DFT results

Free carriers (electrons) in Ba(H2PO2)2 (space group Ccce, No. 68) was studied in r2SCAN + SOC, where its Seebeck coefficient α for a doping density of 1e+18/cm³ at 900 K equals -618 μV K⁻¹, its Seebeck coefficient α for a doping density of 1e+19/cm³ at 900 K equals -420 μV K⁻¹, its Seebeck coefficient α for a doping density of 1e+20/cm³ at 900 K equals -232 μV K⁻¹ and its Seebeck coefficient α for a doping density of 1e+21/cm³ at 900 K equals -99 μV K⁻¹.

Within r2SCAN + SOC, electrons in FePSe (space group P21/c) (remark: The undoped crystal's own electrons and holes change the coefficient by 10 μV/K or more up to 10¹⁹ per cm³ at 900 K, and the second set's often at heavier doping and lower temperature too. Those values hang on the gap, and on giving electrons and holes the same relaxation time. r2SCAN usually makes a gap too narrow) is found to have a Seebeck coefficient α for a doping density of 1e+18/cm³ at 900 K of -434 μV K⁻¹, a Seebeck coefficient α for a doping density of 1e+19/cm³ at 900 K of -648 μV K⁻¹, a Seebeck coefficient α for a doping density of 1e+20/cm³ at 900 K of -474 μV K⁻¹ and a Seebeck coefficient α for a doping density of 1e+21/cm³ at 900 K of -276 μV K⁻¹.

Free carriers (electrons) in Ba3YScS6 (space group R-3c, No. 167) was studied in r2SCAN + SOC, where its Seebeck coefficient α for a doping density of 1e+18/cm³ at 900 K equals -722 μV K⁻¹, its Seebeck coefficient α for a doping density of 1e+19/cm³ at 900 K equals -524 μV K⁻¹, its Seebeck coefficient α for a doping density of 1e+20/cm³ at 900 K equals -324 μV K⁻¹ and its Seebeck coefficient α for a doping density of 1e+21/cm³ at 900 K equals -112 μV K⁻¹.

Free carriers (electrons) in Ba(ClO4)2·3H2O (space group P6_3/m, No. 176) was studied in HSE06 + SOC, where its Seebeck coefficient α for a doping density of 1e+18/cm³ at 900 K equals -555 μV K⁻¹, its Seebeck coefficient α for a doping density of 1e+19/cm³ at 900 K equals -358 μV K⁻¹ and its Seebeck coefficient α for a doping density of 1e+20/cm³ at 900 K equals -174 μV K⁻¹.

Within r2SCAN + SOC, free carriers (electrons) in BaSn2S5 (space group Pccn, No. 56) is found to have a Seebeck coefficient α for a doping density of 1e+18/cm³ at 900 K of -663 μV K⁻¹, a Seebeck coefficient α for a doping density of 1e+19/cm³ at 900 K of -466 μV K⁻¹, a Seebeck coefficient α for a doping density of 1e+20/cm³ at 900 K of -279 μV K⁻¹ and a Seebeck coefficient α for a doping density of 1e+21/cm³ at 900 K of -128 μV K⁻¹.

Within HSE06 + SOC, free carriers (electrons) in ordered Ga1.5Al0.5O3 (space group R-3, No. 148) is found to have a Seebeck coefficient α for a doping density of 1e+18/cm³ at 900 K of -481 μV K⁻¹, a Seebeck coefficient α for a doping density of 1e+19/cm³ at 900 K of -286 μV K⁻¹ and a Seebeck coefficient α for a doping density of 1e+20/cm³ at 900 K of -116 μV K⁻¹.

Within HSE06 + SOC, holes in the valence band of Ca3Ir(CN)3 (space group P6_3/m, No. 176) is found to have a Seebeck coefficient α for a doping density of 1e+18/cm³ at 900 K of 778 μV K⁻¹, a Seebeck coefficient α for a doping density of 1e+19/cm³ at 900 K of 609 μV K⁻¹, a Seebeck coefficient α for a doping density of 1e+20/cm³ at 900 K of 410 μV K⁻¹ and a Seebeck coefficient α for a doping density of 1e+21/cm³ at 900 K of 207 μV K⁻¹.

Holes in the valence band of Rb2Bi2(SeO3)3F2 (space group Cm, No. 8) was studied in HSE06 + SOC, where its Seebeck coefficient α for a doping density of 1e+18/cm³ at 900 K equals 735 μV K⁻¹, its Seebeck coefficient α for a doping density of 1e+19/cm³ at 900 K equals 537 μV K⁻¹, its Seebeck coefficient α for a doping density of 1e+20/cm³ at 900 K equals 338 μV K⁻¹ and its Seebeck coefficient α for a doping density of 1e+21/cm³ at 900 K equals 135 μV K⁻¹.

Holes in the valence band of SrB2S4 (space group R-3, No. 148) was studied in HSE06 + SOC, where its Seebeck coefficient α for a doping density of 1e+18/cm³ at 900 K equals 804 μV K⁻¹, its Seebeck coefficient α for a doping density of 1e+19/cm³ at 900 K equals 606 μV K⁻¹, its Seebeck coefficient α for a doping density of 1e+20/cm³ at 900 K equals 407 μV K⁻¹ and its Seebeck coefficient α for a doping density of 1e+21/cm³ at 900 K equals 211 μV K⁻¹.

Free carriers (electrons) in ScGaO3 (space group P6_3/mmc, No. 194) was studied in r2SCAN + SOC, where its Seebeck coefficient α for a doping density of 1e+18/cm³ at 900 K equals -522 μV K⁻¹, its Seebeck coefficient α for a doping density of 1e+19/cm³ at 900 K equals -326 μV K⁻¹ and its Seebeck coefficient α for a doping density of 1e+20/cm³ at 900 K equals -150 μV K⁻¹.

Holes in the valence band of pyrite-type ZnSe2 was studied in HSE06 + SOC, where its Seebeck coefficient α for a doping density of 1e+18/cm³ at 900 K equals 679 μV K⁻¹, its Seebeck coefficient α for a doping density of 1e+19/cm³ at 900 K equals 481 μV K⁻¹, its Seebeck coefficient α for a doping density of 1e+20/cm³ at 900 K equals 285 μV K⁻¹ and its Seebeck coefficient α for a doping density of 1e+21/cm³ at 900 K equals 108 μV K⁻¹.

Within HSE06 + SOC, holes in the valence band of CaC2O4 (space group Pmna, No. 53) (remark: The holes are so heavy that they may hop rather than move in bands, which the calculation assumes) is found to have a Seebeck coefficient α for a doping density of 1e+18/cm³ at 900 K of 792 μV K⁻¹, a Seebeck coefficient α for a doping density of 1e+19/cm³ at 900 K of 594 μV K⁻¹, a Seebeck coefficient α for a doping density of 1e+20/cm³ at 900 K of 395 μV K⁻¹ and a Seebeck coefficient α for a doping density of 1e+21/cm³ at 900 K of 191 μV K⁻¹.

Holes in the valence band of SmAgPb (space group P6_3mc, No. 186) was studied in HSE06, where its Seebeck coefficient α for a doping density of 1e+18/cm³ at 900 K equals -28 μV K⁻¹, its Seebeck coefficient α for a doping density of 1e+19/cm³ at 900 K equals -28 μV K⁻¹, its Seebeck coefficient α for a doping density of 1e+20/cm³ at 900 K equals -24 μV K⁻¹ and its Seebeck coefficient α for a doping density of 1e+21/cm³ at 900 K equals 24 μV K⁻¹.

Within HSE06 + SOC, free carriers (electrons) in montroydite (HgO) (space group Pnma, No. 62) is found to have a Seebeck coefficient α for a doping density of 1e+18/cm³ at 900 K of -678 μV K⁻¹, a Seebeck coefficient α for a doping density of 1e+19/cm³ at 900 K of -480 μV K⁻¹, a Seebeck coefficient α for a doping density of 1e+20/cm³ at 900 K of -282 μV K⁻¹ and a Seebeck coefficient α for a doping density of 1e+21/cm³ at 900 K of -92 μV K⁻¹.

Free carriers (electrons) in Pt2CuAl (space group P4/mmm, No. 123) was studied in r2SCAN + SOC (remark: The undoped crystal's own electrons and holes change the coefficient by 10 μV/K or more up to 10²¹ per cm³ at 300 K, up to 10²¹ at 600 K and up to 10²¹ at 900 K, and the second set's often at heavier doping and lower temperature too. Those values, of which some even have their sign reversed, hang on the overlap, and on giving electrons and holes the same relaxation time), where its Seebeck coefficient α for a doping density of 1e+18/cm³ at 900 K equals 13 μV K⁻¹, its Seebeck coefficient α for a doping density of 1e+19/cm³ at 900 K equals 13 μV K⁻¹, its Seebeck coefficient α for a doping density of 1e+20/cm³ at 900 K equals 13 μV K⁻¹ and its Seebeck coefficient α for a doping density of 1e+21/cm³ at 900 K equals 11 μV K⁻¹.

Within r2SCAN + SOC, free carriers (electrons) in TiS2 (space group P6_3mc, No. 186) (remark: The undoped crystal's own electrons and holes change the coefficient by 10 μV/K or more up to 10¹⁹ per cm³ at 300 K, up to 10²⁰ at 600 K and up to 10²¹ at 900 K, and the second set's often at heavier doping and lower temperature too. Those values, of which some even have their sign reversed, hang on the gap, and on giving electrons and holes the same relaxation time. r2SCAN usually makes a gap too narrow. HSE06 gives these bands a gap of 0.68 eV) is found to have a Seebeck coefficient α for a doping density of 1e+18/cm³ at 900 K of 58 μV K⁻¹, a Seebeck coefficient α for a doping density of 1e+19/cm³ at 900 K of 47 μV K⁻¹, a Seebeck coefficient α for a doping density of 1e+20/cm³ at 900 K of -75 μV K⁻¹ and a Seebeck coefficient α for a doping density of 1e+21/cm³ at 900 K of -194 μV K⁻¹.

Holes in GaS2 (space group P-1) was studied in HSE06 + SOC, where its Seebeck coefficient α for a doping density of 1e+18/cm³ at 900 K equals 796 μV K⁻¹, its Seebeck coefficient α for a doping density of 1e+19/cm³ at 900 K equals 598 μV K⁻¹, its Seebeck coefficient α for a doping density of 1e+20/cm³ at 900 K equals 399 μV K⁻¹ and its Seebeck coefficient α for a doping density of 1e+21/cm³ at 900 K equals 200 μV K⁻¹.

Holes in MgGaRhO4 (space group Imma) was studied in HSE06 + SOC, where its Seebeck coefficient α for a doping density of 1e+18/cm³ at 900 K equals 721 μV K⁻¹, its Seebeck coefficient α for a doping density of 1e+19/cm³ at 900 K equals 523 μV K⁻¹, its Seebeck coefficient α for a doping density of 1e+20/cm³ at 900 K equals 327 μV K⁻¹ and its Seebeck coefficient α for a doping density of 1e+21/cm³ at 900 K equals 150 μV K⁻¹.

Within r2SCAN + SOC, free carriers (electrons) in HgIn4As4Se (space group R3m, No. 160) (remark: The undoped crystal's own electrons and holes change the coefficient by 10 μV/K or more up to 10¹⁸ per cm³ at 600 K and up to 10¹⁹ at 900 K, and the second set's often at heavier doping and lower temperature too. Those values hang on the gap, and on giving electrons and holes the same relaxation time. r2SCAN can close a real gap) is found to have a Seebeck coefficient α for a doping density of 1e+18/cm³ at 900 K of -82 μV K⁻¹ and a Seebeck coefficient α for a doping density of 1e+19/cm³ at 900 K of -91 μV K⁻¹.

Holes in the valence band of SrHfO3 (space group R-3c, No. 167) was studied in r2SCAN + SOC, where its Seebeck coefficient α for a doping density of 1e+18/cm³ at 900 K equals 886 μV K⁻¹, its Seebeck coefficient α for a doping density of 1e+19/cm³ at 900 K equals 688 μV K⁻¹, its Seebeck coefficient α for a doping density of 1e+20/cm³ at 900 K equals 490 μV K⁻¹ and its Seebeck coefficient α for a doping density of 1e+21/cm³ at 900 K equals 293 μV K⁻¹.